Calculated properties

formula	space group	system	theory	result
Br₅IK₂Mo	I4mm	-	PBEsol+DMFT	largest screened d-shell local moment in the paramagnetic phase 1.928 Bohr magnetons; largest equal-time local magnetic moment of any d shell 2.370 Bohr magnetons; quasiparticle mass enhancement 3.318
Al₅Co₄Pt	P4/mmm	+3.38% shear deformation between [110] and [001]	PBEsol+DMFT	largest screened d-shell local moment in the paramagnetic phase 0.146 Bohr magnetons; largest equal-time local magnetic moment of any d shell 1.319 Bohr magnetons; quasiparticle mass enhancement 1.328
NiPt	R-3m	+0.75% biaxial strain in the (10-10) plane	PBEsol+DMFT	largest screened d-shell local moment in the paramagnetic phase 0.530 Bohr magnetons; largest equal-time local magnetic moment of any d shell 1.060 Bohr magnetons; quasiparticle mass enhancement 2.368
Au₃C₆KN₆Ni	P312	-	PBEsol+DMFT	largest screened d-shell local moment in the paramagnetic phase 1.794 Bohr magnetons; largest equal-time local magnetic moment of any d shell 1.865 Bohr magnetons
Co₄CuPd₃	Immm	-	PBEsol+DMFT	largest screened d-shell local moment in the paramagnetic phase 1.686 Bohr magnetons; largest equal-time local magnetic moment of any d shell 1.907 Bohr magnetons
zinc silicate-V	Imma	Si-site Cu, substitution level 1/4	PBEsol+DMFT	largest screened d-shell local moment in the paramagnetic phase 0.552 Bohr magnetons; largest equal-time local magnetic moment of any d shell 0.962 Bohr magnetons
FeTi₄Zn	P4/mmm	-	PBEsol+DMFT	largest screened d-shell local moment in the paramagnetic phase 0.149 Bohr magnetons; largest equal-time local magnetic moment of any d shell 1.699 Bohr magnetons; quasiparticle mass enhancement 1.198
Ti3HfSSe7	Cm	on the lattice of Sn3HfSSe7	PBEsol+DMFT	largest screened d-shell local moment in the paramagnetic phase 0.058 Bohr magnetons; largest equal-time local magnetic moment of any d shell 1.438 Bohr magnetons